Formula  Space group  Case  Method  Result
Ga2In2P3As  Cmm2  Cmm2 order  GGA-PBEsol  atomic volume 23.3 Å³ per atom
cubic zirconium vanadate  Pa-3  electron transport  HSE06 with spin–orbit coupling  peak thermoelectric power factor per relaxation time at 300 K 11 ×10¹⁰ W/(m K² s); peak thermoelectric power factor per relaxation time at 600 K 28 ×10¹⁰ W/(m K² s); peak thermoelectric power factor per relaxation time at 900 K 41 ×10¹⁰ W/(m K² s)
La2Mn3IrSi4  P-4m2  -  r²SCAN  La-5d N(EF) per eV per La atom 0.29; La-4f N(EF) per eV per La atom 0.074; Mn-3d N(EF) per eV per Mn atom 0.61; Ir-5d N(EF) per eV per Ir atom 0.45; Si-3p N(EF) per eV per Si atom 0.15
CaPa2MoO8  Cmmm  -  r²SCAN  energy above the hull (EAH) 175 meV atom⁻¹; cohesive energy per atom 6.86 eV per atom; calculated density 7.04 g/cc; formation energy per atom including spin-orbit coupling -3.282 eV per atom
Rh2PdPt9  P4/mmm  -  r²SCAN  mean-field critical temperature 591 K; TCW 439 K
TiPt3Al2  P-3m1  -  r²SCAN  ε2^inter(3 eV) 9.1; ε2^inter(5 eV) 9.7
Si3Ge(110) [diamond structure (100)] with a zinc germanium arsenide (100) overlayer, coincidence cell 2  -  -  r2SCAN+rVV10  shortest interfacial contact distance 2.32 Å
Rh4Ir4Pt5  I4/m  -  r²SCAN  atomic volume 14.4 Å³ per atom
LiNbO3-type zinc metastannate  R3c  600 K  r²SCAN  lattice thermal conductivity (kL) 3.8 W/m·K; lattice thermal conductivity κl in the absence of isotopic disorder 3.8 W/m·K; lattice contribution to the thermal conductivity with 100 nm grains 2.9 W/m·K; thermal diffusivity of the lattice 1.1 mm²/s; CV 3.43 MJ/(m³ K); heat-capacity-weighted phonon–phonon linewidth in per cent of frequency 5.2
Cs2CrClBr5  I4mm  under biaxial strain of -1.2% in the (001) plane  PBEsol+DMFT  long-time d-shell moment in the paramagnet (maximum over sites) 3.138 μ_B; max. instantaneous d moment 3.372 μ_B
Ca2Pd3SnGe4  P-4m2  -  r²SCAN  hyperbolic window width 0.00 eV; mean imaginary part of the interband dielectric function from 800 to 2500 nm 33
Ti6Fe5Ir  Immm  -  r²SCAN  TC 607 K; mean-field critical temperature 719 K; TCW 716 K